Calculated properties

Crystal; Symmetry; Theory; Remark; Result
tetragonal ZrSiO4; I41md; rigid-ion Morse (force field); -; cell volume V (Z = 4) 257.5 Å³
tetragonal La2Ni4P3; I-4m2; HSE06 hybrid DFT; -; cell volume V (18 atoms) 291.6 Å³
monoclinic Hf2Ni4Cu3; C2/m; r2SCAN meta-GGA; -; "cell volume V 232.0 Å³; number of formula units Z 2"
rhombohedral Cd5HgSSe5; R3; PET-MAD-S 1.6 (machine-learned potential); -; cell volume V (hexagonal axes, 36 atoms) 1022 Å³
tetragonal AlNbC2; P4/mmm; DFT (PBEsol); -; "cell volume V 41.57 Å³; number of formula units Z 1"
triclinic C13H4BF10NO2S; P-1; r²SCAN+rVV10; -; "cell volume V 701.4 Å³; number of formula units Z 2; volume per atom 10.96 Å³"
rhombohedral MnBiFe2O6; R3; CHGNet 0.3.0 (machine-learned potential); not the ground state; cell volume V (hexagonal axes, Z = 3) 359.4 Å³
monoclinic SiS2; C2/c; r2SCAN meta-GGA; -; "cell volume V 1045 Å³; number of atoms in the cell 48"
tetragonal K2Na2OSe; P4mm; DFT (PBEsol); -; "cell volume V (6 atoms) 133.4 Å³; volume per atom 22.23 Å³"
Ga2NP; P3m1; DFT (PBEsol); -; "cell volume V (Z = 1) 62.06 Å³; volume per atom 15.52 Å³"
tetragonal Ti4MnRu3; P4/mmm; r2SCAN meta-GGA; -; "cell volume V (8 atoms) 115.0 Å³; volume per atom 14.37 Å³"
orthorhombic CsCuSe; Cmcm; WC; -; "cell volume V 476.1 Å³; number of atoms in the cell 12; volume per atom 39.68 Å³"